Calculated properties

According to DFT-PBEsol, MgNi$_3$B$_2$ [P6$_2$22] has a total spin moment of 0.00 μB per formula unit. At the revTPSS level, La$_2$RuAlO$_6$ [I4/m] (remark: another spin order may be lower) shows a net magnetic moment of 1.0 μB/formula unit. According to DFT-PBE, CoZnSe$_2$ [Cm] has a net magnetic moment of 0.00 μB per formula unit. At the PBE0 level, Ba$_3$PbBi$_4$O$_{12}$ [P1] shows a net magnetic moment per formula unit of 0.00 μB. At the PBEsol+U level, Gd9ZnGa2 [Cmmm] (remark: another spin order may be lower) shows a magnetic moment of 69.53 μB per formula unit. According to vdW-DF3-opt2, EuSe$_2$ [I4/mcm] (remark: in its own antiferromagnetic order) has a net magnetic moment per formula unit of 0.00 μB. According to DFT-PBEsol, TaCu$_6$Ga$_6$ [Immm] has a net magnetic moment per formula unit of 0.00 μB. According to DFT (LDA), siderite (FeCO$_3$) [R$\bar{3}$c] (remark: in its own antiferromagnetic order) has a total magnetic moment of 0.00 μB/formula unit. At the DFT-HSE06 level, Li4Co7O16 [P21] (remark: another spin order may be lower) shows a magnetic moment per formula unit of 11.00 μB. At the r2SCAN+U+rVV10 level, Mn2HfSi2O9 [Cm] shows a net moment per formula unit of 0.00 μB. According to r2SCAN+rVV10, RbAgBiBr$_6$ [C2] has a net moment per formula unit of 0.00 μB. At the DFT-r2SCAN level, ZnSc5GaAl4O16 [P21/m] shows a total magnetic moment of 0.00 μB per formula unit. According to AM05, Fe$_4$Cd$_3$Ge [P4/mmm] (remark: another spin order may be lower) has a magnetic moment of 7.44 μB/formula unit. According to PBE0, Sr$_3$AcO$_3$N [Immm] has a total magnetic moment of 0.00 μB/formula unit. According to r2SCAN+rVV10, HgCd3S4 [I-42m] has a magnetic moment of 0.00 μB per formula unit. According to r2SCAN+rVV10, Fe4Pd2AlBi [R3m] (remark: another spin order may be lower) has a net magnetic moment of 11.14 μB/formula unit. At the DFT-PBEsol level, Co$_2$TiIn [Fm$\bar{3}$m] shows a net magnetic moment per formula unit of 1.03 μB. At the r2SCAN+U+rVV10 level, NaMnI$_4$ [C2/m] shows a total spin moment of 4.00 μB/formula unit. At the DFT-HSE06 level, K$_2$S$_2$O$_7$ [P1] shows a net magnetic moment per formula unit of 0.00 μB. According to DFT-r2SCAN, MnRuAs [P4/nmm] has a net magnetic moment of 0.00 μB per formula unit. According to DFT-r2SCAN, NaLiMnBr$_4$ [I$\bar{4}$] (remark: another spin order may be lower) has a net moment of 5.00 μB/formula unit. According to DFT-PBE, Y$_2$Ni$_3$Ga$_9$ [Cmcm] has a net magnetic moment of 0.00 μB/formula unit. At the r2SCAN+rVV10 level, CrCl$_2$I [Cmcm] (remark: not the ground state) shows a magnetic moment of 3.0 μB/formula unit. According to rev-vdW-DF2, CaRh$_2$O$_6$ [P$\bar{3}$1m] (remark: other calculations of this phase find no net moment) has a magnetic moment of 1.92 μB per formula unit.